Compound & Space group & Method & Result \\
\hline
Tl$_2$Si$_2$O$_7$ & C2/m & r2SCAN+rVV10 & cell volume V (Z = 2) 279.2 Å³; volume per atom 12.69 Å³ \\
rock-salt HfC & - & LAK & volume of the conventional unit cell 101.4 Å³; number of formula units Z 4 \\
RbGaSiO$_4$ & P6$_3$ & PBE & unit cell volume (Z = 2) 225.1 Å³ \\
Na6MgZr3Si2O8(PO4)4 & P1 & r2SCAN+rVV10 & unit cell volume 513.6 Å³; number of atoms in the cell 40 \\
SrCdF4 & Cmc21 & r²SCAN & volume of the unit cell 378.7 Å³; number of atoms in the cell 24 \\
LuCoIr$_2$B$_2$ & Cmmm & r²SCAN & volume of the unit cell (Z = 2) 146.2 Å³ \\
Sc3C & R-3m & r²SCAN & volume of the unit cell (hexagonal axes) 239.9 Å³; number of formula units Z 3; volume per atom 19.99 Å³ \\
n = 2 Ruddlesden–Popper Sr$_3$Ti$_2$O$_7$ & - & r2SCANh & cell volume (Z = 2) 307.4 Å³ \\
BaSrBiAt & R3m & r²SCAN & cell volume V (hexagonal axes) 549.8 Å³; number of formula units Z 3 \\
Ba4InI3 & P2/c & r2SCAN+rVV10 & volume of the unit cell 710.9 Å³; number of formula units Z 2 \\
LiMgVO$_4$ & Cmcm & r2SCAN+rVV10 & volume of the conventional unit cell 296.5 Å³; number of formula units Z 4; volume per atom 10.59 Å³ \\
Mg$_2$TiCuZn$_2$CdSi$_2$ & Amm2 & PET-MAD-S 1.6 (machine-learned potential) & unit-cell volume (Z = 2) 294.0 Å³ \\